Computed values

r²SCAN run on MgO3Pd (10-11) surface (R3c, #161), terminated by O over Pd, O and Mg finished: vacuum work function = 6.19 eV
vdW-DF2 run on IrIn2BiO8 (Cmmm), -0.8% biaxial strain in the (001) plane finished: net magnetic moment μ = 0.13 Bohr magnetons per atom
optB88-vdW run on C16H16N2S4 (P-1, #2), 4 GPa finished: electron effective mass = 1.80 m_e
r2SCAN+U run on CoLa2O12Sr2W2 (R-3m, #166) finished: opposite-spin valence band edge below the VBM = 0.35 eV, CBM offset between the two spin channels = 0.18 eV